DFT results

DFT (r2SCAN) predicts that the Mo 3d core level of MoPt2 [Immm] (reference: molybdenum, in space group 229) has a binding energy from the Fermi level of 228.15 eV, a binding energy shift of 0.25 eV, an initial state part of the shift of 0.58 eV and a screening part of the shift of -0.32 eV.
DFT (PBEsol) predicts that SrCuO$_{6}$I [P312, No. 149] (+0.75% uniaxial strain parallel to [1$\bar{1}$00]) has a largest spin moment on one atom of 0.913 μB, an energy relative to the unstrained cell of 0.309 meV/atom and a uniaxial stress, positive in tension of 0.973 GPa.
DFT (r2SCAN) gives RbNa2AsO4 [I-42m] an energy above hull of 1 meV/atom, a cohesive energy of 4.01 eV/atom and a density of 3.60 g/cm³.
r2SCAN shifted to the HSE06 gap predicts that the magnesium manganese selenide Mg$_{6}$MnSe$_{8}$ [Fm$\bar{3}$m, No. 225] has a refractive index at long wavelengths of 2.76, an electronic permittivity of 7.61, a refractive index at 589 nm of 2.86, an onset of direct absorption at 1 per μm of 1.22 eV, a theoretical onset above band gap of 0.53 eV and an onset of direct absorption at 10 per μm of 1.50 eV.
r2SCAN+rVV10 predicts that Ba$_{3}$Ge$_{4}$P$_{6}$ [P2$_{1}$/m, No. 11] has a gap slope with pressure of -22.4 meV/GPa, a theoretical gap slope with log volume of 1.14 eV, a theoretical least direct gap slope with log volume of 1.19 eV and a hydrostatic bulk modulus of 50.9 GPa.
DFT (r2SCAN) predicts that Ta$_{3}$B$_{2}$S [P6$_{3}$/mmc, No. 194] has a states at the Fermi level per eV per atom of its element (Ta 5d) of 0.39, a states at the Fermi level per eV per atom of its element (B 2p) of 0.073 and a states at the Fermi level per eV per atom of its element (S 3p) of 0.072.
DFT (r2SCAN) predicts that the terbium gallium oxide Tb$_{3}$GaO$_{6}$ [Cmc2$_{1}$, No. 36] (at 300 kelvin) has a lattice thermal conductivity of 5.8 W/(m K), an isotopically pure lattice thermal conductivity of 5.8 W/(m K), a lattice thermal conductivity in 100 nm grains of 3.4 W/(m K), a lattice thermal diffusivity of 2.3 mm²/s, an isochoric heat capacity of 2.46 MJ/(m³ K) and a heat capacity weighted anharmonic linewidth percent of frequency of 1.9.
r2SCAN with spin–orbit coupling gives Fe$_{8}$Ir intermetallic [I4/mmm, No. 139] a spin magnetisation of 2.41 T.